Calculated properties

r2SCAN meta-GGA run on Hf₄CoGe in I422, #97 finished: hull distance = 82 meV/atom, cohesive energy = 6.09 eV atom⁻¹, DOS at the Fermi level = 0.69 per eV per atom, band-structure Sommerfeld coefficient γ_band = 9.72 mJ/(mol K²), ρ_calc = 12.55 g/cm^3, formation enthalpy with spin-orbit coupling = -0.419 eV atom⁻¹
PET-MAD, harmonic, at constant volume, on a structure that the potential relaxed and DFT didn't run on LaNbSn₂ in Cmcm, #63 finished: harmonic phonon heat capacity at 298 K calculated with a machine-learned potential = 97.2 J/(mol K)
PBEsol+DMFT run on Ti₅W₄Al in P4/mmm, #123 finished: electronic heat capacity coefficient = 33.40 mJ/(mol K²)
r2SCAN meta-GGA run on PdAlO2 in R-3m finished: hull distance = 0.0 meV/atom, cohesive energy = 5.57 eV atom⁻¹, DOS at the Fermi level = 0.11 per eV per atom, band-structure Sommerfeld coefficient γ_band = 1.04 mJ/(mol K²), ρ_calc = 6.63 g/cm^3
r²SCAN+rVV10 run on Hf₀.₅₈Sc₀.₂₃Al₀.₁₉O₁.₇₉ glass (remark: a learned potential made the glass) finished: vibrational entropy S_vib at 300 K = 2.24 k_B per atom, zero point energy EZP = 71.9 meV/atom
r2SCAN meta-GGA run on Nb₅Ir₇ in Pmm2, #25 finished: hull distance = 96 meV/atom, cohesive energy = 7.36 eV atom⁻¹, DOS at the Fermi level = 0.88 per eV per atom, band-structure Sommerfeld coefficient γ_band = 24.8 mJ/(mol K²), ρ_calc = 16.07 g/cm^3, formation enthalpy with spin-orbit coupling = -0.524 eV atom⁻¹
r2SCAN meta-GGA run on hcp Ag in P6₃/mmc, #194 finished: hull distance = 4 meV/atom, cohesive energy = 2.87 eV atom⁻¹, DOS at the Fermi level = 0.27 per eV per atom, band-structure Sommerfeld coefficient γ_band = 0.63 mJ/(mol K²), ρ_calc = 10.34 g/cm^3 [experiment: Ag (Fm-3m): cohesive energy 68.4 kcal/mol, or 2.97 eV per atom (298 K), Sommerfeld coefficient 0.65 mJ/(mol K²) (data above 1 K, low-temperature calorimetry), density 10.4 g/cm³ (298 K)]
PBEsol+DMFT run on VW₃N₄ in Imm2, #44 finished: electronic heat capacity coefficient = 11.808 mJ/(mol K²)